Simulation summary

[DFT-r2SCAN] fluorite-type PtIn₂: phonon energy below which half of the resistivity at 77 K lies = 11 meV
[DFT-r2SCAN] Ag5Au4In in C2/m: electrons per atom (filled shells, In 5p) = 2.5, band centre from the Fermi level (filled shells, In 5p) = -3.89 eV
[r2SCAN+D3] tetragonal MnNi in P4/mmm: magnetic moment = 2.4 μB per atom
[DFT-PBEsol] tetragonal ordered Hf₀.₅Ti₁.₅N in P4mm, +1.5% strain applied along the [001] axis: density of states within about 0.2 eV of the Fermi level = 0.482 states/eV per atom, energy relative to the unstrained cell = 2.074 meV/atom, uniaxial stress, positive in tension = 3.377 GPa
[r2SCAN and HSE06] trigonal ZnCrTeO₆ in P-31c: static dielectric constant = 15
[DFT-r2SCAN] trigonal Y₃Ga₅SnO₁₄ in P321: mean Bader charge (Y) = 2.31 e, mean Bader charge (Ga) = 1.93 e, mean Bader charge (Sn) = 2.56 e, mean Bader charge (O) = -1.37 e
[r2SCAN+rVV10] monoclinic C₈H₄F₄O in P2₁/c: field gradient Vzz (O) = -18.2 ×10²¹ V/m², field gradient's asymmetry (O) = 0.31, quadrupole coupling size (O) = 11.3 MHz, highest NQR line (O) = 3.31 MHz
[DFT-r2SCAN] triclinic Ba₂Mg₇F₁₈ in P-1: electronic permittivity = 2.11, ionic permittivity = 5.38, refractive index = 1.45, birefringence = 0.008, reflectance below the gap = 0.034, electronic polarisability = 21.2 Å³ per formula unit
[r2SCAN+rVV10] triclinic Gd₇CoI₁₂ in P1, T = 300 K: lattice thermal conductivity = 0.65 W/(m K), isotopically pure lattice thermal conductivity = 0.65 W/(m K), lattice thermal conductivity in 100 nm grains = 0.50 W/(m K), lattice thermal diffusivity = 0.59 mm²/s, isochoric heat capacity = 1.11 MJ/(m³ K), heat capacity weighted anharmonic linewidth percent of frequency = 2.1
[HSE06+SOC] Mg3Si9B36C in R3m: undoped conductivity over relaxation time (900 K) = 0.00051 ×10¹⁸ per Ω m s
[r2SCAN+rVV10] cubic Au₃Tl₂Te₂ in I2₁3: spin polarisation of the current, negative for the minority spin = 0.00 %, root-mean-square Fermi velocity = 6.62 10⁵ m/s, lowest plasma frequency of any direction = 3.22 eV, resistivity times mean free path = 32.9 10⁻¹⁶ Ω m², resistivity times mean free path, along the best axis = 32.9 10⁻¹⁶ Ω m², resistivity times mean free path, along the worst axis = 32.9 10⁻¹⁶ Ω m²
[DFT-r2SCAN] tetragonal Ca₅Pt₂Ga in I4/mcm: volume = 27 Å³ per atom